| Formula | Symmetry | Method | Result |
|---|---|---|---|
| Sc7TiB16 | P6/mmm | r2SCAN | cell volume 236.2 Å³; number of formula units Z 1; volume per atom 9.840 Å³ |
| LuMgAlO4 | Pnma | r2SCAN | cell volume 276.1 Å³; number of formula units Z 4 |
| La6TiNbBi10 | P-31m | PET-OMat-S (machine-learned potential) | cell volume 544.0 Å³; number of atoms in the cell 18; volume per atom 30.22 Å³ |
| Cs2TaI7 | Fm-3m | r2SCAN+rVV10 | cell volume (40 atoms) 2045 Å³ |
| TiNb2 | Cmcm | PBEsol | cell volume (Z = 4) 205.2 Å³ |
| PbGe | R-3m | rev-vdW-DF2 | cell volume (hexagonal axes, 12 atoms) 330.5 Å³ |
| ScPb | Cmcm | r2SCAN+SOC | cell volume 200.1 Å³; number of formula units Z 4 |
| ScCu3Al2O6 | C2/m | PBEsol | cell volume (24 atoms) 257.7 Å³ |
| HgSc4As4Se | R3m | SCAN+rVV10 | cell volume (hexagonal axes, 30 atoms) 845.0 Å³ |
| MgZr3Ir2NiIn2 | Amm2 | PBEsol | cell volume (18 atoms) 322.3 Å³; volume per atom 17.91 Å³ |
| HfMn2S6 | P-3m1 | r2SCAN+rVV10 | cell volume 176.4 Å³; number of formula units Z 1; volume per atom 19.60 Å³ |
| ZrCuIn | F-43m | PBEsol | cell volume (Z = 4) 231.9 Å³; volume per atom 19.32 Å³ |
| rock salt silver chloride | Fm-3m | r2SCAN | cell volume (Z = 4) 170.6 Å³; volume per atom 21.32 Å³ |
| MgTiSeCl3 | P21/m | r2SCAN+U+rVV10 | cell volume (Z = 2) 272.9 Å³; volume per atom 22.74 Å³ |
| SnSi4C5 | R3m | MACE-MPA-0 (machine-learned potential) | cell volume (hexagonal axes, 30 atoms) 348.9 Å³ |
| CaScIn6 | P4/mmm | r2SCAN | cell volume 192.5 Å³; number of formula units Z 1 |
| CaTi2O4 | Cmcm | PET-OMat-S (machine-learned potential) | cell volume (Z = 4) 306.5 Å³; volume per atom 10.95 Å³ |
| rock salt zirconium carbide | Fm-3m | PBEsol | cell volume (Z = 4) 101.9 Å³ |
| CrMnAlC | P-3m1 | r2SCAN | cell volume 88.48 Å³; number of formula units Z 2 |
| Ag2Sn | R-3m | revPBE | cell volume (hexagonal axes) 194.2 Å³; number of atoms in the cell 9; volume per atom 21.57 Å³ |
| NbNiAl2 | I-4m2 | PBE | cell volume 118.6 Å³; number of atoms in the cell 8 |
| SrV10O15 | Cmce | r2SCAN+U | cell volume (104 atoms) 1112 Å³ |
| C4H12FNO4Os | Aem2 | r2SCAN+rVV10 | cell volume 835.4 Å³; number of atoms in the cell 92 |
| HfZr3V4Ge4 | I4mm | r2SCAN+D3(BJ)-ATM | cell volume 397.6 Å³; number of atoms in the cell 24 |